Calculations on HfNiGe (F-43m) with LDA yield a unit cell volume of 188.8 Å³ and a number of formula units Z of 4.
With r2SCAN, we obtain for trigonal GaAl2AsSb2 (P3m1, no. 156) a volume of the unit cell (6 atoms) of 161.6 Å³.